Simulation summary

[r²SCAN+rVV10] K2Ce2InS6 [C2/m, #12]: band centre from the Fermi level (filled shells, In 5s) = -6.47 eV, electrons per atom (filled shells, In 5p) = 1.5, electrons per atom (filled shells, S 3p) = 4.7, band centre from the Fermi level (filled shells, S 3p) = -2.39 eV